DFT results

r2SCAN+rVV10 gives the 121Sb Mössbauer spectrum of Cs3AlSb2 (Ibam) a Sb isomer shift relative to InSb of 0.79 mm/s, an eQV_zz(Sb) of 8.07 mm/s, an EFG tensor eigenvalue Vzz for Sb of -18.4 ×10²¹ V/m² and an asymmetry parameter η of the Sb EFG tensor of 0.31. r2SCAN gives TiFeGe2 (P4/nmm) a Bader partial charge averaged over Ti sites of 1.34 e, a Bader partial charge averaged over Fe sites of 0.13 e and a Bader partial charge averaged over Ge sites of -0.73 e. r2SCAN+U predicts that MgV6O15 (Cm) has a magnetic moment of 0.09 μ_B/atom. r2SCAN+rVV10 gives ordered Ba0.5Ca0.5RhSi (P4mm) an interband contribution to ε2 at 3 eV of 8.8 and an interband contribution to ε2 at 5 eV of 4.9.